Formula	Symmetry	Case	lab value	Functional	Remark	Result
Te4AsP3I4	P3m1	-	-	r2SCAN+D3(BJ)	-	energy of formation -0.10 eV/atom
rock-salt CsH	Fm-3m	-	-	r2SCAN with independent particles and HSE06's gap, where absorption reaches 1 per μm	-	photon energy at which absorption reaches 1 per μm 3.27 eV
In3Ga2Al3As8	P222	Cd substituting for In (site 2 of 3), 1 in 6	-	r2SCAN+D3(BJ)	-	substitution energy 0.98 eV
Na3PaNb2N6	C2/m	-	-	DFT (r2SCAN)	-	energy of formation -1.09 eV/atom
rhombohedral Ba3NiO4	R-3c	+2.4% uniaxial strain along [11-20], other dimensions held	-	DFT-PBEsol	-	lowest optical phonon at the zone centre (negative if imaginary) 56.02 cm⁻¹
triclinic NaTbSi2O6	P-1	-	-	DFT (r2SCAN)	-	elastic constant (C24) 6.2 GPa; elastic constant (C25) -8.8 GPa; elastic constant (C26) -5.7 GPa; elastic constant (C34) -7.9 GPa; elastic constant (C35) 11.0 GPa; elastic constant (C36) 8.3 GPa
rhombohedral InCrF6	R-3	-	-	Boltzmann equation in the hybrid HSE06	without scattering by spins	ratio of the best direction's lattice thermal conductivity to the worst's at 300 K by the Boltzmann equation in HSE06 1.44; lattice thermal conductivity in its worst direction at 300 K by the Boltzmann equation in HSE06 3.76 W/(m K); mean lattice thermal conductivity in HSE06 at 300 K 4.31 W/(m K)
SiC	P63mc	(10-12) surface, ending in C over Si (out of SiC), C, C, half a plane of Si, Si (out of SiC), SiC (out of SiC2), C, C, 2 Si, Si (out of SiC), 2 C, C, Si, 2 Si (out of Si2C) and SiC, from the bulk band edges	SiC (phase not stated): surface ionisation energy 6.5 eV (approximate value)	hybrid DFT (HSE06)	-	surface ionization energy 6.48 eV
C12H10Cl2CdN2O4	P-1	-	-	HSE06+D3(BJ)	doubtful	hole mass (harmonic mean over directions) 1.694 m_e
C13H11NS2	P-1	-	-	hybrid DFT (HSE06)	-	computed least direct gap 3.06 eV; computed band gap with spin-orbit coupling 2.95 eV
Cu3Sn(PO4)4	Pm	-	-	DFT (r2SCAN)	-	nearest neighbours (P–O) 1.51 Å; nearest neighbours (Cu–O) 1.83 Å; nearest neighbours (Sn–O) 1.99 Å
orthorhombic HfTi2C3	Immm	-	-	PBEsol+DMFT at 600 K with a fixed double counting	-	magnetic ions' share of the states at the poorer edge of the gap by DMFT, taken as 0 if there is no gap or a wide band sets it 0.00 %
CaV2O4	P21/m	-	-	r2SCAN+U	-	mean Bader basin volume (Ca) 12.6 Å³; mean Bader basin volume (V) 7.8 Å³; mean Bader basin volume (O) 13.9 Å³
orthorhombic Al4NP2As	Pmm2	-0.5% uniaxial strain along [001]	-	DFT (r2SCAN)	-	lowest optical phonon at the zone centre (negative if imaginary) 103.4 cm⁻¹
hexagonal BaCeN2	P6_3/mmc	-	-	DFT (r2SCAN)	-	electrons per atom (filled shells, Ba 5p) 5.9; band centre from the valence band top (filled shells, Ba 5p) -12.57 eV; electrons per atom (filled shells, Ce 5d) 1.8; band centre from the valence band top (filled shells, Ce 5d) -2.04 eV; electrons per atom (filled shells, Ce 4f) 0.9; band centre from the valence band top (filled shells, Ce 4f) -0.85 eV
AlF3(0001) grown on MnTe(10-12)	-	-	-	r2SCAN+rVV10	-	work of separation 0.59 J/m²; shortest distance across 2.14 Å; interface dipole 2.11 eV
rhombohedral CaTiSn(PO4)3	R3c	-	-	r2SCAN+U	-	electrons per atom (filled shells, Ti 3d) 2.1; band centre from the valence band top (filled shells, Ti 3d) -3.46 eV; electrons per atom (filled shells, Sn 5s) 0.6; band centre from the valence band top (filled shells, Sn 5s) -11.08 eV; electrons per atom (filled shells, Sn 5p) 0.9; band centre from the valence band top (filled shells, Sn 5p) -8.45 eV
monoclinic Na2PbNpCl8	P2/m	-	-	r2SCAN+rVV10	-	net moment 0.25 μB/atom
monoclinic Cu5Au6Al	P2/m	-	-	DFT (r2SCAN)	-	energy of formation -0.13 eV/atom
monoclinic CaY2Te4	P2/m	neutral vacancy on the tellurium sublattice, Te-rich	-	r2SCAN+rVV10	-	defect formation energy 3.60 eV
Cr2MoO6	P42/mnm	-	-	r2SCAN+U	-	elastic constant (C11) 292 GPa; elastic constant (C12) 213 GPa; elastic constant (C13) 150 GPa; elastic constant (C33) 435 GPa; elastic constant (C44) 118 GPa; elastic constant (C66) 228 GPa
cubic BaSrNiWO6	F-43m	-	-	r2SCAN+U	-	mean spins with what they induce (Ni) 2 μB
tetragonal TiMn5Al4	P4/mmm	-	-	DFT (r2SCAN)	-	resistivity times mean free path along worst axis 24.2 ×10⁻¹⁶ Ω m²; spin polarisation of current 54 %
tetragonal Pd9InAl2	P4/mmm	-	-	DFT (r2SCAN)	-	unscreened plasma energy of free electrons 5.12 eV; least unscreened plasma energy over polarisations 4.95 eV; plasmonic quality −ε1/ε2 at 633 nm 0.10; sunlight absorbed by an opaque piece 37 %; daylight through a 10 nm film 16 %; width of hyperbolic range 0.00 eV
tetragonal Li2LaPuO2Se2	P4mm	-	-	DFT (r2SCAN)	-	mean Bader charge (Li) 0.87 e; mean Bader charge (La) 2.05 e; mean Bader charge (Pu) 2.02 e; mean Bader charge (O) -1.34 e; mean Bader charge (Se) -1.57 e
tetragonal ordered SrZn2Ga0.5Al1.5	P-4m2	-	-	DFT (r2SCAN)	-	colour CIELAB (L*) 80; colour CIELAB (a*) -3; colour CIELAB (b*) 3; colour CIELAB (C*) 4
Ag6TaF12	R-3	-	-	DFT (r2SCAN)	-	computed band gap 0.00 eV
monoclinic AlNSBr3	P2_1/c	-	-	r2SCAN+rVV10	-	gap slope with pressure -28.7 meV/GPa; computed gap slope with log volume 0.36 eV; computed least direct gap slope with log volume 0.46 eV; hydrostatic bulk modulus 12.5 GPa
tetragonal La2PdGa3Ge4	P-4m2	-	-	DFT (r2SCAN)	-	mean Bader basin volume (La) 22.9 Å³; mean Bader basin volume (Pd) 21.0 Å³; mean Bader basin volume (Ga) 17.6 Å³; mean Bader basin volume (Ge) 21.5 Å³
rhombohedral V8W3Al	R3m	-	-	DFT (r2SCAN)	-	field gradient Vzz (Al) 0.17 ×10²¹ V/m²; field gradient's asymmetry (Al) 0.00; quadrupole coupling size (Al) 0.598 MHz; highest NQR line (Al) 0.179 MHz
monoclinic Ca2LaInTe4	P2/m	at 300 K	-	r2SCAN+rVV10	-	lattice thermal conductivity 2.7 W/(m K); isotopically pure lattice thermal conductivity 2.8 W/(m K); lattice thermal conductivity in 100 nm grains 2.0 W/(m K); lattice thermal diffusivity 2.3 mm²/s; isochoric heat capacity 1.19 MJ/(m³ K); heat capacity weighted anharmonic linewidth percent of frequency 1.8
triclinic KHSeO3	P-1	(001) surface, 11.7 Å film	-	hybrid DFT (HSE06)	-	surface ionization energy 6.27 eV